{"formula": "AlGaMgSe2Te2", "sg": "P1", "xc": "hybrid DFT (HSE06)", "calculated Eg [eV]": 2.61}
{"formula": "CaMg2S3", "sg": "C2/m", "xc": "HSE12", "calculated Eg [eV]": 4.52}
{"formula": "CdCsNdTe3", "sg": "Cmcm", "case": "300 K", "xc": "r²SCAN+rVV10", "frequency below which phonons contribute 50% of κL in 100 nm grains [cm^-1]": 33, "frequency below which phonons contribute 90% of κL in 100 nm grains [cm^-1]": 89}
{"formula": "AgC4CuN6", "sg": "Amm2", "case": "biaxial ε∥ = +1%, (001) plane", "xc": "DFT (r2SCAN)", "a-axis lattice constant [Å]": 32.19, "unit-cell edge length b [Å]": 3.525, "lattice parameter c [Å]": 5.901, "density [g cm⁻³]": 3.011, "average distance from each atom to its closest neighbor [Å]": 1.313, "minimum distance from Ag to its nearest neighbors [Å]": 2.034}
{"formula": "rock-salt CrN", "sg": "Fm-3m", "case": "(001) surface, 4.1 Å film", "xc": "DFT-PBEsol", "remark": "not the ground state; doubtful", "net spin moment [μB/atom]": 0.65}
{"formula": "Sb2Sc3Te", "sg": "Immm", "xc": "r²SCAN+rVV10", "average Bader volume per Sc atom [Å^3]": 12.3, "average Bader volume per Sb atom [Å^3]": 38.2, "average Bader volume per Te atom [Å^3]": 37.7}
{"formula": "BaGa3Mg9", "sg": "C2/m", "xc": "DFT (r2SCAN)", "average Bader volume per Ba atom [Å^3]": 29.5, "average Bader volume per Mg atom [Å^3]": 12.9, "average Bader volume per Ga atom [Å^3]": 46.3}
{"formula": "Mg4P6N12S", "sg": "I-43m", "xc": "DFT (r2SCAN)", "remark": "signs depend on the cell's orientation", "piezoelectric strain tensor component d14 [pC/N]": 3.0}
{"formula": "ilmenite-type LN", "sg": "R-3", "case": "biaxial ε∥ = +0.5%, (0001) plane", "xc": "HSE06+BSE", "Eb (lowest direct exciton) [eV]": 1.002, "EX (lowest bright state) [eV]": 4.508, "index of refraction at 589 nm (excitons included)": 2.216, "measured": "unstrained LiNbO3 (R3c): refractive index = 2.3 (at 488 nm, 298 K)"}
{"formula": "Ni0.625Cu0.375WO4", "sg": "P2/c", "case": "random solid solution", "xc": "r²SCAN+U", "density [g cm⁻³]": 7.92, "volume in excess of the Vegard's law prediction [%]": -1.0}
{"formula": "Cu2Mg2Sr", "sg": "C2/m", "xc": "DFT (r2SCAN)", "ε″ (interband, 0.5 eV)": 86, "ε″ (interband, 0.75 eV)": 52, "ε″ (interband, 1 eV)": 35, "ε″ (interband, 1.25 eV)": 22, "ε″ (interband, 1.5 eV)": 13, "ε″ (interband, 2 eV)": 6.5}
{"formula": "CaGe2LaPt", "sg": "C2/m", "xc": "DFT (r2SCAN)", "44 component of the elastic stiffness tensor in Voigt notation [GPa]": 50.4, "55 component of the elastic stiffness tensor in Voigt notation [GPa]": 47.9, "66 component of the elastic stiffness tensor in Voigt notation [GPa]": 36.9, "15 component of the elastic stiffness tensor in Voigt notation [GPa]": 10.2, "25 component of the elastic stiffness tensor in Voigt notation [GPa]": 1.0, "35 component of the elastic stiffness tensor in Voigt notation [GPa]": 14.0}
{"formula": "Au2CaTe2", "sg": "P-3m1", "xc": "rev-vdW-DF2", "volume [Å3/atom]": 28.3}
{"formula": "BaCa2MoO6", "sg": "R-3", "xc": "hybrid DFT (HSE06)", "calculated minimum vertical gap between the valence and conduction bands [eV]": 4.05, "calculated band gap in the presence of spin-orbit coupling [eV]": 4.00}
{"formula": "ScIrGe", "sg": "Pnma", "xc": "DFT (r2SCAN)", "plasma frequency [eV]": 1.82, "Fermi velocity vF (rms) [×10⁵ m/s]": 2.93, "figure of merit ρ0λ [×10⁻¹⁶ Ω m²]": 46.6, "minimum plasma energy ħω_p [eV]": 1.45, "largest principal value of ωp [eV]": 2.06, "product of resistivity and electron mean free path along the most favourable axis [×10⁻¹⁶ Ω m²]": 40.3}
{"formula": "NiSTe", "sg": "Pmn21", "xc": "DFT (r2SCAN)", "electron density-of-states effective mass [mₑ]": 2.6, "conduction-band effective DOS at room temperature [per cm³]": 1.1e+20, "E(next same-spin CB) − E(lowest CB) [eV]": 0.05, "hole eff. mass [mₑ]": 0.60, "density-of-states mass md* for holes [mₑ]": 0.92, "Nv at room temperature [per cm³]": 2.2e+19}